Calculated properties

With DFT-r2SCAN, we obtain for trigonal AcFeN$_2$ in No. 152 a quadrupole coupling size (N) of 0.786 MHz and a highest NQR line (N) of 0.673 MHz.

With DFT-r2SCAN, we obtain for hexagonal V$_3$Ir$_2$Ga$_3$ in No. 189 a quadrupole coupling size (Ga) of 33.6 MHz and a highest NQR line (Ga) of 17.2 MHz.

Calculations on monoclinic LiCa$_2$ScTe$_4$ in No. 10 with r2SCAN+rVV10 yield a quadrupole coupling size (Sc) of 9.68 MHz and a highest NQR line (Sc) of 2.07 MHz.

With DFT-r2SCAN, we obtain for orthorhombic CaNiRh in No. 74 a quadrupole coupling size (Ni) of 2.52 MHz, a highest NQR line (Ni) of 1.40 MHz, a field gradient Vzz (Rh) of -5.64 ×10²¹ V/m² and a field gradient's asymmetry (Rh) of 0.15.

With DFT-r2SCAN, we obtain for tetragonal TiPdIn$_2$ in No. 123 a quadrupole coupling size (Pd) of 51.5 MHz, a highest NQR line (Pd) of 15.4 MHz, a field gradient Vzz (In) of -4.90 ×10²¹ V/m², a field gradient's asymmetry (In) of 0.00, a quadrupole coupling size (In) of 91.5 MHz and a highest NQR line (In) of 15.2 MHz.

With r2SCAN+U+rVV10, we obtain for orthorhombic TiOI in No. 59 a quadrupole coupling size (O) of 1.38 MHz, a highest NQR line (O) of 0.384 MHz, a field gradient Vzz (I) of -16.8 ×10²¹ V/m², a field gradient's asymmetry (I) of 0.30, a quadrupole coupling size (I) of 279 MHz and a highest NQR line (I) of 82.2 MHz.

With DFT-r2SCAN, we obtain for tetragonal RuIrGa$_2$ in No. 123 a quadrupole coupling size (Ga) of 0.864 MHz and a highest NQR line (Ga) of 0.432 MHz.

With DFT-r2SCAN, we obtain for orthorhombic Cr$_2$MnGaN in No. 25 a quadrupole coupling size (Ga) of 5.19 MHz, a highest NQR line (Ga) of 2.93 MHz, a field gradient Vzz (N) of 1.31 ×10²¹ V/m², a field gradient's asymmetry (N) of 0.80, a quadrupole coupling size (N) of 0.647 MHz and a highest NQR line (N) of 0.614 MHz.

Calculations on tetragonal Cu$_3$VO$_4$ (copper(I) orthovanadate) in No. 121 with DFT-r2SCAN yield a quadrupole coupling size (O) of 0.119 MHz and a highest NQR line (O) of 0.035 MHz.

Calculations on rhombohedral MgIn(BO$_3$)$_2$ in No. 148 with DFT-r2SCAN yield a quadrupole coupling size (In) of 55.1 MHz, a highest NQR line (In) of 9.18 MHz, a field gradient Vzz (B) of 2.80 ×10²¹ V/m², a field gradient's asymmetry (B) of 0.00, a quadrupole coupling size (B) of 2.75 MHz and a highest NQR line (B) of 1.38 MHz.

Calculations on orthorhombic MgHfZnIn in No. 47 with DFT-r2SCAN yield a quadrupole coupling size (Hf) of 328 MHz, a highest NQR line (Hf) of 64.3 MHz, a field gradient Vzz (Zn) of 5.27 ×10²¹ V/m², a field gradient's asymmetry (Zn) of 0.64, a quadrupole coupling size (Zn) of 15.5 MHz and a highest NQR line (Zn) of 4.36 MHz.

Calculations on tetragonal SrMgRhSn$_2$ in No. 129 with DFT-r2SCAN yield a quadrupole coupling size (Mg) of 2.32 MHz, a highest NQR line (Mg) of 0.695 MHz, a field gradient Vzz (Rh) of -2.11 ×10²¹ V/m² and a field gradient's asymmetry (Rh) of 0.00.

Calculations on cubic CsBC$_3$ClF$_9$ in No. 198 with DFT-r2SCAN yield a quadrupole coupling size (B) of 1.72 MHz, a highest NQR line (B) of 0.861 MHz, a field gradient Vzz (C) of -5.59 ×10²¹ V/m², a field gradient's asymmetry (C) of 0.01, a field gradient Vzz (Cl) of 21.4 ×10²¹ V/m² and a field gradient's asymmetry (Cl) of 0.00.

Calculations on tetragonal ZrIn in No. 141 with DFT-r2SCAN yield a quadrupole coupling size (In) of 253 MHz and a highest NQR line (In) of 42.2 MHz.

With DFT-r2SCAN, we obtain for CaPdZn2Ga in Imm2 a quadrupole coupling size (Pd) of 56.5 MHz, a highest NQR line (Pd) of 16.8 MHz, a field gradient Vzz (Ga) of -1.55 ×10²¹ V/m², a field gradient's asymmetry (Ga) of 0.87, a quadrupole coupling size (Ga) of 6.41 MHz and a highest NQR line (Ga) of 3.58 MHz.

Calculations on rhombohedral Rb$_3$NaPa$_3$Se$_8$ in No. 166 with r2SCAN+rVV10 yield a quadrupole coupling size (Na) of 0.760 MHz and a highest NQR line (Na) of 0.380 MHz.

Calculations on monoclinic SrCa$_2$ScSe$_4$ in No. 10 with r2SCAN+rVV10 yield a quadrupole coupling size (Sc) of 1.69 MHz and a highest NQR line (Sc) of 0.355 MHz.

Calculations on orthorhombic TiTa$_3$Nb$_2$ in No. 65 with DFT-r2SCAN yield a quadrupole coupling size (Nb) of 14.9 MHz and a highest NQR line (Nb) of 2.46 MHz.

Calculations on monoclinic La$_2$TiVO$_6$ in No. 14 with r2SCAN+U yield a quadrupole coupling size (Ti) of 3.39 MHz, a highest NQR line (Ti) of 0.687 MHz, a field gradient Vzz (V) of 0.42 ×10²¹ V/m², a field gradient's asymmetry (V) of 0.30, a quadrupole coupling size (V) of 0.528 MHz and a highest NQR line (V) of 0.112 MHz.

With r2SCAN+rVV10, we obtain for FrRbNaSb in P-3m1 a quadrupole coupling size (Sb) of 4.70 MHz and a highest NQR line (Sb) of 1.41 MHz.

With DFT-r2SCAN, we obtain for orthorhombic HfCuGe in No. 62 a quadrupole coupling size (Cu) of 7.98 MHz, a highest NQR line (Cu) of 4.27 MHz, a field gradient Vzz (Ge) of 7.54 ×10²¹ V/m², a field gradient's asymmetry (Ge) of 0.22, a quadrupole coupling size (Ge) of 35.8 MHz and a highest NQR line (Ge) of 5.94 MHz.

Calculations on orthorhombic Ni$_4$SbAs in No. 74 with DFT-r2SCAN yield a quadrupole coupling size (As) of 74.9 MHz and a highest NQR line (As) of 42.5 MHz.

With DFT-r2SCAN, we obtain for ScPdGe in P-6m2 a quadrupole coupling size (Pd) of 186 MHz, a highest NQR line (Pd) of 55.8 MHz, a field gradient Vzz (Ge) of 13.0 ×10²¹ V/m², a field gradient's asymmetry (Ge) of 0.00, a quadrupole coupling size (Ge) of 61.6 MHz and a highest NQR line (Ge) of 10.3 MHz.

With DFT-r2SCAN, we obtain for orthorhombic LaCo$_2$SbN in No. 63 a quadrupole coupling size (Co) of 19.3 MHz, a highest NQR line (Co) of 4.07 MHz, a field gradient Vzz (Sb) of -2.36 ×10²¹ V/m², a field gradient's asymmetry (Sb) of 0.69, a quadrupole coupling size (Sb) of 31.0 MHz and a highest NQR line (Sb) of 8.64 MHz.

Calculations on orthorhombic K$_2$CaCuCl$_5$ in No. 36 with r2SCAN+rVV10 yield a quadrupole coupling size (Cu) of 47.1 MHz and a highest NQR line (Cu) of 23.8 MHz.

With DFT-r2SCAN, we obtain for tetragonal Ca$_2$Ag$_3$GaAl$_4$ in No. 115 a quadrupole coupling size (Ga) of 14.7 MHz and a highest NQR line (Ga) of 7.34 MHz.

With r2SCAN+U, we obtain for monoclinic Na$_2$MgMnF$_6$ in No. 14 a quadrupole coupling size (Mg) of 0.981 MHz, a highest NQR line (Mg) of 0.282 MHz, a field gradient Vzz (Mn) of 0.88 ×10²¹ V/m², a field gradient's asymmetry (Mn) of 0.61, a quadrupole coupling size (Mn) of 7.03 MHz and a highest NQR line (Mn) of 1.98 MHz.

With r2SCAN+rVV10, we obtain for monoclinic C$_{10}$H$_8$Br$_2$Cl$_2$CuN$_2$ in No. 14 a quadrupole coupling size (Cu) of 44.9 MHz, a highest NQR line (Cu) of 22.5 MHz, a field gradient Vzz (Br) of 26.1 ×10²¹ V/m², a field gradient's asymmetry (Br) of 0.35, a quadrupole coupling size (Br) of 195 MHz and a highest NQR line (Br) of 99.3 MHz.

With DFT-r2SCAN, we obtain for rhombohedral KIO$_3$ (potassium iodate) in No. 161 a quadrupole coupling size (I) of 888 MHz, a highest NQR line (I) of 266 MHz, a field gradient Vzz (O) of 14.1 ×10²¹ V/m², a field gradient's asymmetry (O) of 0.07, a quadrupole coupling size (O) of 8.71 MHz and a highest NQR line (O) of 2.61 MHz.

Calculations on RaSeS2 in P-421m with r2SCAN+rVV10 yield a quadrupole coupling size (S) of 41.0 MHz and a highest NQR line (S) of 20.6 MHz.

With r2SCAN+rVV10, we obtain for rhombohedral CaZrSb$_2$ in No. 166 a quadrupole coupling size (Zr) of 11.6 MHz, a highest NQR line (Zr) of 3.49 MHz, a field gradient Vzz (Sb) of -3.42 ×10²¹ V/m², a field gradient's asymmetry (Sb) of 0.00, a quadrupole coupling size (Sb) of 44.9 MHz and a highest NQR line (Sb) of 13.5 MHz.

With DFT-r2SCAN, we obtain for Ba2Mg4Ge3Bi in P-4m2 a quadrupole coupling size (Bi) of 591 MHz and a highest NQR line (Bi) of 98.5 MHz.